When CaBSiN (No. 129) is calculated with PET-OMAD-S (machine-learned potential), the volume of the conventional unit cell (Z = 2) is 99.94 Å³ and the volume per atom is 12.49 Å³. We ran PBEsol on VZrCSi (No. 160) and found that its unit cell volume (hexagonal axes) is 162.2 Å³ and its number of atoms in the cell is 12. We ran PET-OMAD-S (machine-learned potential) on Y6GaC2Pb (No. 123) and found that its conventional cell volume is 225.5 Å³ and its number of atoms in the cell is 10. When MgSb2 (No. 11) is calculated with PBEsol, the volume of the unit cell is 155.7 Å³ and the number of atoms in the cell is 6. When SnRuBa2O6 (No. 225) is calculated with SevenNet-0 (machine-learned potential), the unit cell volume is 569.1 Å³ and the number of formula units Z is 4. When CoAsO4 (C2/m) is calculated with r²SCAN+rVV10, the unit cell volume is 122.4 Å³ and the number of formula units Z is 2. When Ga4Ni4NbTa3 (No. 215) is calculated with PBEsol, the conventional cell volume is 183.1 Å³ and the number of formula units Z is 1. We ran PBE on Hf2Zr3Pb5O15 (No. 160) and found that its conventional cell volume (hexagonal axes) is 1116 Å³ and its number of formula units Z is 3. We ran SCAN+rVV10 on NaCl-type indium(II) selenide and found that its volume of the unit cell (Z = 4) is 199.3 Å³. When Ni3Co2Si10 (No. 166) is calculated with PBEsol, the conventional cell volume (hexagonal axes, 45 atoms) is 572.5 Å³. We ran r²SCAN+rVV10 on BiTa6O30As5 (No. 81) and found that its volume of the unit cell is 515.8 Å³, its number of atoms in the cell is 42 and its volume per atom is 12.28 Å³. When AlGaLuN3 (No. 44) is calculated with MACE-MPA-0 (machine-learned potential), the cell volume V is 126.6 Å³ and the number of formula units Z is 2. When Al2CuRu (No. 225) is calculated with SCAN, the cell volume V (16 atoms) is 205.2 Å³. When Al2Ga4AuAg2Li3O12 (No. 12) is calculated with r2SCAN, the volume of the conventional unit cell (Z = 2) is 483.8 Å³ and the volume per atom is 10.08 Å³. When MnCdTe2 (No. 115) is calculated with MACE-MPA-0 (machine-learned potential), the cell volume (4 atoms) is 139.3 Å³. We ran PBEsol on HfPdAl (F-43m) and found that its conventional cell volume (12 atoms) is 231.5 Å³ and its volume per atom is 19.29 Å³. We ran SCAN on AlMg (No. 221) and found that its cell volume is 38.76 Å³ and its number of formula units Z is 1. We ran r2SCAN on La6RuIr2 (P21/c) and found that its unit cell volume is 555.1 Å³ and its number of atoms in the cell is 18. When GaInLi2S4 (No. 82) is calculated with MACE-MPA-0 (machine-learned potential), the cell volume is 352.0 Å³, the number of formula units Z is 2 and the volume per atom is 22.00 Å³. We ran r²SCAN+rVV10 on C2H9N4O5P (No. 2) and found that its unit cell volume is 385.1 Å³, its number of formula units Z is 2 and its volume per atom is 9.170 Å³. When Zn3Se2Te (No. 164) is calculated with PBE, the unit cell volume (6 atoms) is 125.3 Å³. When Mg5Zn14AlO21H20F19 (No. 1) is calculated with r2SCAN, the cell volume (80 atoms) is 704.0 Å³ and the volume per atom is 8.800 Å³. When Zn4MgO5 (No. 82) is calculated with PBEsol, the unit-cell volume is 236.9 Å³, the number of formula units Z is 2 and the volume per atom is 11.84 Å³. We ran PBEsol on AlGa2ScN4 (No. 111) and found that its cell volume V is 94.69 Å³, its number of formula units Z is 1 and its volume per atom is 11.84 Å³. We ran PBEsol on potassium lutetium sulfide (No. 166) and found that its volume of the conventional unit cell (hexagonal axes) is 288.1 Å³, its number of formula units Z is 3 and its volume per atom is 24.00 Å³. We ran PBEsol on TaSi5CGe5 (No. 156) and found that its unit cell volume (Z = 1) is 237.2 Å³. We ran EAM (force field) on TaPt (Cmcm) and found that its volume of the conventional unit cell is 136.3 Å³ and its number of atoms in the cell is 8. When InCu2Ca2 (No. 71) is calculated with r2SCAN, the cell volume V (Z = 2) is 222.7 Å³ and the volume per atom is 22.27 Å³. When CdZn7S8 (P3m1) is calculated with PET-MAD-S 1.6+D3(BJ) (machine-learned potential), the unit-cell volume is 319.2 Å³ and the number of formula units Z is 1. When K3SbS2Se2 (No. 42) is calculated with PBEsol, the unit-cell volume is 962.1 Å³, the number of formula units Z is 4 and the volume per atom is 30.06 Å³. We ran PET-MAD-S 1.6 (machine-learned potential) on GaAlS2Te (No. 44) and found that its unit cell volume (Z = 4) is 516.7 Å³. When Co4Hf3Si4 (No. 71) is calculated with r2SCAN, the unit-cell volume is 299.3 Å³ and the number of formula units Z is 2.